Within r2SCAN with HSE06 band edges, MoPt2Si3 on InGaAs2(001) (remark: this method failed its lab check) is found to have an electron barrier of 0.02 eV and a hole barrier of 0.50 eV.